CdNiF₆ (space group No. 148); r²SCAN+U, quasi-harmonic to first order, at constant pressure, with the electrons' part, if any; C_p(300 K) from r2SCAN+U: 162.4 J/(mol K)
HfVO₄ (space group No. 12); r²SCAN+U, quasi-harmonic to first order, at constant pressure, with the electrons' part, if any; C_p(300 K) from r2SCAN+U: 112.2 J/(mol K)
CuMnVO₄ (space group No. 63); r²SCAN+U+rVV10, quasi-harmonic to first order, at constant pressure, with the electrons' part, if any; C_p(300 K) from r2SCAN+U: 138.6 J/(mol K)
Ba₄Ag₂O₇ (space group No. 14); r²SCAN+U, quasi-harmonic to first order, at constant pressure, with the electrons' part, if any; C_p(300 K) from r2SCAN+U: 290 J/(mol K)
MnSb₄O₁₂ (space group No. 1); r²SCAN+U, quasi-harmonic to first order, at constant pressure, with the electrons' part, if any; C_p(300 K) from r2SCAN+U: 308 J/(mol K)
Li₂MnSi₂O₆ (space group No. 43); r²SCAN+U, quasi-harmonic to first order, at constant pressure, with the electrons' part, if any; C_p(300 K) from r2SCAN+U: 184 J/(mol K)
CaNiSi₂O₆ clinopyroxene; r²SCAN+U, quasi-harmonic to first order, at constant pressure, with the electrons' part, if any; C_p(300 K) from r2SCAN+U: 169 J/(mol K)
Ti₂VO₄ (space group No. 65); r²SCAN+U, quasi-harmonic to first order, at constant pressure, with the electrons' part, if any; C_p(300 K) from r2SCAN+U: 135.8 J/(mol K)
SrMn₂O₃ (space group No. 71); r²SCAN+U, quasi-harmonic to first order, at constant pressure, with the electrons' part, if any; C_p(300 K) from r2SCAN+U: 131.4 J/(mol K)